Simulation summary

| formula | symmetry | theory | result |
|---|---|---|---|
| sodium rubidium potassium antimonide (NaRbKSb) | F-43m, No. 216 | PBEsol | V/N 37.2 Å^3/atom |
| Ba-Au-Ga compound BaAu4Ga4 | P42/nmc, No. 137 | r2SCAN | E_form -0.47 eV per atom |
| HgPb4Se2Te3 | R3m, No. 160 | HISS | electron effective mass m* 0.18 mₑ |
| BaC4Ce2FNaO12 | P63/mmc, No. 194 | r2SCAN+U | E_form -2.61 eV per atom |